Simulation summary

NpHBr2 in P6_3/mmc, hexagonal, 237Np Mössbauer spectrum by r2SCAN+rVV10 → chemical isomer shift of neptunium with respect to NpAl2 28 mm/s
Sr4InSn3 in Pmm2, orthorhombic by r²SCAN (remark: metallic, and in good metals electrons carry most of the heat) → B/G 1.44, longitudinal sound velocity 3.73 km s⁻¹, transverse wave speed c_T 2.24 km s⁻¹, average elastic wave velocity v_m 2.47 km s⁻¹, Debye temperature 225 K, glass limit of κ_lat 0.42 W m-1 K-1
Sc2Ru3Al2 in C2/m, monoclinic by r²SCAN → free-carrier plasma frequency 2.10 eV, square root of the mean-square Fermi velocity 3.50 ×10⁵ m/s, λ × ρ_0 41.2 ×10⁻¹⁶ Ω m², minimum plasma frequency 1.72 eV, ω_p,max 2.33 eV, ρ × λ (best axis) 34.3 ×10⁻¹⁶ Ω m²
BaZn in Pm-3m, cubic by r²SCAN → mass density 4.936 g/cm3, average distance from each atom to its closest neighbor 3.538 Å, a 4.086 Å, avg. NN distance at the Ba site (8 neighbors) 3.538 Å [experiment: a = 4.09 Å (CsCl type)]
Fr3Cm(PO4)2 in P-3m1 by r²SCAN → energy separation to the next valence band of the same spin 0.13 eV
Na2SrUTe4 in I-4m2, tetragonal by r2SCAN+rVV10 → E_above_hull 48 meV atom⁻¹, energy of cohesion 3.83 eV atom⁻¹, mass density 5.52 g/cm3, formation energy E_f calculated with spin–orbit coupling (SOC) -1.299 eV atom⁻¹
ordered Mg0.5Cd0.5Te in I-42d, tetragonal, self-trapped hole by r2SCAN+rVV10 (remark: no self-trapped carrier was found) → energy gain of the trapped state over the delocalized state 0.00 eV
BeSnP2 in I-42d, tetragonal, Sn(P) defect by r2SCAN with HSE06 band edges → zero-phonon line energy E_ZPL for capture of a hole by the defect with charge -1 0.91 eV, structural relaxation energy after a defect of charge -1 captures a hole 0.17 eV, mean phonon energy E_ph for capture of a hole by the -1 charge state 53 meV, lower-bound estimate of the Huang–Rhys parameter S for hole trapping in charge state -1 3.2, crossing-point barrier for nonradiative multiphonon hole capture by the center in charge state -1 0.84 eV, PL band maximum ħω_max for radiative capture of a VBM hole in charge state -1 0.75 eV